First-principles data

Calculations on orthorhombic V2OCl4 (Pmmn) with r2SCAN+U+rVV10 yield a calculated minimum vertical gap between the valence and conduction bands of 1.44 eV.
With r2SCAN+U, we obtain for Cu3Co9O16 (C222) an electron DOS effective mass of 16 m0, an effective conduction band density of states (300 K) of 1.6e+21 cm⁻³, an energy of the next same-spin conduction band above the lowest conduction band of 0.01 eV, a m_h* of 6.7 m0, a DOS effective mass m*_DOS (holes) of 9.8 m0 and a N_v at 300 K of 7.7e+20 cm⁻³.
With derived from HSE06, and from the study of a defect (r2SCAN, against HSE06's band edges), we obtain for interstitial H in Ca3Al3Ge2TaO14 (P321) an E_form(H⁺) at the H donor level of 1.78 eV.
Calculations on monoclinic Ba3LaV3O12 (Cm) with DFT (r2SCAN) yield a V 3d electron count per atom (filled states) of 3.0, a normalized first moment of the occupied V 3d projected density of states about the VBM of -2.71 eV, an O 2p electron count per atom (filled states) of 4.9 and a normalized first moment of the occupied O 2p projected density of states about the VBM of -1.68 eV.
Calculations on monoclinic Rb2Hg2PuTe4 (C2/m) with r2SCAN+rVV10 yield a calculated E_g of 0.0 eV.
With DFT (r2SCAN), we obtain for the dilute B_Si defect in orthorhombic Y3Rh2Si3 (Cmcm) a solution energy E_sol at solute saturation of 1.00 eV and a volume change of the host lattice of -4.2 Å³ per solute atom.
Calculations on tetragonal RuPtNi2Al4(110) surface (P4mm) (10.6 Å film) with SevenNet-l3i5 (machine-learned potential) yield a surface energy γ of 1.6 J m⁻².
With DFT (r2SCAN), we obtain for Ag4Au3Sn2 (C2/m) a volume-specific absorption cross-section σ_abs/V of a small sphere in H₂O (400–700 nm) of 18 μm²/μm³ and a volume-specific absorption cross-section σ_abs/V of a small sphere in H₂O (700–1350 nm) of 2.2 μm²/μm³.
Calculations on GdTbAg2Se4 (Cmm2) with r2SCAN shifted to the HSE06 gap yield an index of refraction along a at a wavelength of 589 nm of 3.11, an index of refraction for b-polarized light (589 nm) of 3.10 and a c-axis refractive index at 589 nm of 3.06.
With r2SCAN+rVV10, we obtain for Na3Sr2NpS6 (C2/m) a conduction-band effective mass of 6.80 m0.
With r2SCAN+rVV10, we obtain for the P4/nmm PaAs2 (001)/Im-3m Nb (110) interface an ideal work of separation of 3.33 J m⁻², a shortest interfacial contact distance of 2.60 Å and a Φ(film) − Φ(substrate) of -0.05 eV.
Calculations on monoclinic Ba7MnFe6F34 (C2/m) with r2SCAN+U yield a compression modulus of 57 GPa.
With DFT (r2SCAN), we obtain for tetragonal LiCuPu2O2Se2 (P-4m2) an electron DOS effective mass of 2.9 m0, an effective conduction band density of states (300 K) of 1.3e+20 cm⁻³, an energy of the next same-spin conduction band above the lowest conduction band of 0.03 eV, an energy separation to the opposite-spin conduction band minimum of 1.09 eV, a m_h* of 6.7 m0 and a DOS effective mass m*_DOS (holes) of 6.9 m0.
With PET-OMat-S+D3(BJ) (machine-learned potential), we obtain for trigonal SbS (P-3m1) a lowest optical-branch frequency at the BZ center (negative for an imaginary mode) of 20.63 cm⁻¹.
Calculations on tetragonal Cs3MnO4 (I-42m) (on the lattice of Cs3ReO4) with DFT-PBEsol yield a total magnetic moment per atom of 0.2 μ_B/atom.
Calculations on tetragonal Cu2NiIn (P4mm) with DFT (r2SCAN) yield a total magnetic moment per atom of 0.0 μ_B/atom.